Calculated properties

We ran DFT (r2SCAN) on Ag3S2 [#43] and found that its states at the Fermi level is 0.47 per eV per atom.
We ran DFT (r2SCAN) on SrZnGe [#194] and found that its states at the Fermi level is 0.23 per eV per atom.
When Zr5Ga [#123] is calculated with DFT (r2SCAN), the states at the Fermi level is 1.13 per eV per atom.
When MgAu3Ge [P-1] is calculated with DFT (r2SCAN), the states at the Fermi level is 0.23 per eV per atom.
We ran DFT (r2SCAN) on MgPd2Si [Cmcm] and found that its states at the Fermi level is 0.28 per eV per atom.
When CoNi3Cu2 [#164] is calculated with DFT (r2SCAN), the states at the Fermi level is 0.95 per eV per atom.
When Mg2Pd2In [#166] is calculated with DFT (r2SCAN), the states at the Fermi level is 0.34 per eV per atom.
When ZrCu2Zn3 [#191] is calculated with DFT (r2SCAN), the states at the Fermi level is 0.31 per eV per atom.
When Sr2Ca3Sb3 [#193] is calculated with r²SCAN+rVV10, the states at the Fermi level is 0.12 per eV per atom.
We ran DFT (r2SCAN) on ZrGaAl6 [#65] and found that its states at the Fermi level is 0.37 per eV per atom.
We ran DFT (r2SCAN) on CrFeNi2 [#119] and found that its states at the Fermi level is 0.73 per eV per atom.
When TiNbZnSn [#47] is calculated with DFT (r2SCAN), the states at the Fermi level is 0.48 per eV per atom.